tetragonal Pd6Sc5Ca (P4/mmm) was studied in r²SCAN, where its magnetic moment equals 0.0 μB per atom.

monoclinic TaLa2NaO6 (P2_1/c) was studied in r²SCAN, where its magnetic moment equals 0.0 μB per atom.

FeGaF6 (R-3) was studied in r2SCAN+U, where its magnetic moment equals 0.0 μB per atom.

Within HSEsol, trigonal Al20Cu3Sb21 (P3) is found to have a magnetic moment of 0.0 μB per atom.

alpha-tungstia (P4/nmm) was studied in r²SCAN, where its magnetic moment equals 0.0 μB per atom.

ZrFeRuSn (F-43m) was studied in r²SCAN, where its magnetic moment equals 0.0 μB per atom.

rhombohedral AlCoIrTa (R3m) (-2% isotropic strain within the (110) plane) was studied in LDA, where its magnetic moment equals 0.0 μB per atom.

Within rSCAN, trigonal MnCaF6 (P312) is found to have a magnetic moment of 0.4 μB per atom.

EuWO4 (I41/a) was studied in PBE0, where its magnetic moment equals 1.2 μB per atom.

orthorhombic FeMn5 (Cmmm) was studied in r²SCAN, where its magnetic moment equals 0.0 μB per atom.

tetragonal NbVO4 (P-4m2) was studied in HSE06, where its magnetic moment equals 0.3 μB per atom.

monoclinic SnPtNi (P2_1/m) was studied in r²SCAN, where its magnetic moment equals 0.0 μB per atom.

KIn2Sb2 (C2/m) was studied in r2SCAN+rVV10, where its magnetic moment equals 0.0 μB per atom.

tetragonal PdRh4Fe5 (P4/mmm) was studied in r²SCAN, where its magnetic moment equals 2.1 μB per atom.

Within r2SCAN+U, tetragonal PuSrK2F8 (I-4m2) is found to have a magnetic moment of 0.3 μB per atom.

Within r2SCAN+rVV10, monoclinic V2OS3 (P2_1/m) (remark: the magnetic order is undecided) is found to have a magnetic moment of 0.3 μB per atom.